Calculated properties

Task: estimate the Boltzmann equation in r²SCAN result for Be4GeSiSe4 (space group R3m) (temperature: 300).
Answer: mean lattice thermal conductivity in r2SCAN at 300 K 50.7 W/(m K), lattice thermal conductivity in its worst direction at 300 K by the Boltzmann equation in r2SCAN 39.78 W/(m K), ratio of the best direction's lattice thermal conductivity to the worst's at 300 K by the Boltzmann equation in r2SCAN 1.41, mean width of the phonons, as a share of their frequency, at 300 K by the Boltzmann equation in r2SCAN 0.32 % and share of the lattice thermal conductivity that is tunnelling between modes at 300 K by the Boltzmann equation in r2SCAN 0.30 %

Task: estimate the Boltzmann equation in r²SCAN result for CdAl4As4Se (space group Imm2) (temperature: 300).
Answer: mean lattice thermal conductivity in r2SCAN at 300 K 12.8 W/(m K), lattice thermal conductivity in its worst direction at 300 K by the Boltzmann equation in r2SCAN 8.23 W/(m K), ratio of the best direction's lattice thermal conductivity to the worst's at 300 K by the Boltzmann equation in r2SCAN 2.11, mean width of the phonons, as a share of their frequency, at 300 K by the Boltzmann equation in r2SCAN 0.59 % and share of the lattice thermal conductivity that is tunnelling between modes at 300 K by the Boltzmann equation in r2SCAN 0.86 %

Q: What does Boltzmann equation in r²SCAN give for PbTi2O6 (space group Pbcn) (temperature: 300)?
A: The mean lattice thermal conductivity in r2SCAN at 300 K is 3.96 W/(m K), the lattice thermal conductivity in its worst direction at 300 K by the Boltzmann equation in r2SCAN is 3.06 W/(m K), the ratio of the best direction's lattice thermal conductivity to the worst's at 300 K by the Boltzmann equation in r2SCAN is 1.47, the mean width of the phonons, as a share of their frequency, in r2SCAN at 300 K is 2.7 % and the share of the lattice thermal conductivity that is tunnelling between modes at 300 K by the Boltzmann equation in r2SCAN is 18.63 %.